Computed values

- antiperovskite Lu₃InN [Pm-3m]: PBEsol cell volume V (5 atoms) 98.50 Å³
- LaAuS₂ [Pmma]: PBEsol unit-cell volume 194.1 Å³, number of formula units Z 2
- Cd₂InSbO₆ [R3]: r²SCAN unit cell volume (hexagonal axes) 375.7 Å³, number of atoms in the cell 30
- Cs₂Cd₃N₂S [P6/mmm]: LDA cell volume (Z = 1) 263.8 Å³
- LaYPd₆ [P4/mmm]: r²SCAN volume of the unit cell (Z = 1) 142.7 Å³
- HfTiMoAu [P4mm]: MACE-MPA-0 (machine-learned potential) conventional cell volume 70.27 Å³, number of formula units Z 1, volume per atom 17.57 Å³
- MoRh₃Ga₂ [P4/mmm]: r²SCAN cell volume (Z = 1) 82.92 Å³
- Zr₆CN₅ [P-31m]: LDA volume of the unit cell 141.2 Å³, number of formula units Z 1
- SbGa₃P₄ [P3m1]: GFN1-xTB (tight binding) cell volume 188.7 Å³, number of atoms in the cell 8
- SrPtTeO₆ [P312]: r²SCAN unit cell volume (Z = 1) 128.1 Å³
- LaZnC [C2/m]: r²SCAN unit cell volume 245.4 Å³, number of formula units Z 4
- LiYSe₂ [P3m1]: r²SCAN+rVV10 volume of the unit cell (Z = 5) 474.8 Å³
- SrBi₃ [Pm-3m]: SevenNet-0 (machine-learned potential) unit cell volume (Z = 1) 130.5 Å³
- Mn2InSn [P4/mmm]: r²SCAN (remark: not the ground state; doubtful) conventional cell volume 77.14 Å³, number of formula units Z 1
- TaMo2O8 [P-3m1]: r²SCAN+rVV10 unit-cell volume 167.5 Å³, number of formula units Z 1
- PdGa [P213]: HSE06 cell volume V (Z = 4) 118.5 Å³
- YTi₂Ga₄ [I4/mmm]: vdW-DF3-opt2 cell volume V (Z = 2) 243.3 Å³, volume per atom 17.38 Å³
- Tl₄In₂Se₅ [Pna2₁]: HSE06+D3 volume of the conventional unit cell 1247 Å³, number of atoms in the cell 44
- Mg₂Zn₃Te₅ [R3m]: PET-OMat-S (machine-learned potential) unit cell volume (hexagonal axes) 945.2 Å³, number of atoms in the cell 30, volume per atom 31.51 Å³
- ZrHf2SeS5 [Cm]: r²SCAN+D3(BJ) cell volume V 412.3 Å³, number of atoms in the cell 18
- InGa₄P₂Bi₃ [R3m]: PBEsol unit cell volume (hexagonal axes) 837.1 Å³, number of formula units Z 3
- Sr3Cu2Ge3 [Cmcm]: r²SCAN unit-cell volume 787.5 Å³, number of formula units Z 4
- HfSiC₂ [P3m1]: MACE-MPA-0 (machine-learned potential) unit-cell volume (16 atoms) 213.2 Å³
- RuPd7Pt4 [P-3m1]: r²SCAN unit cell volume 178.8 Å³, number of formula units Z 1, volume per atom 14.90 Å³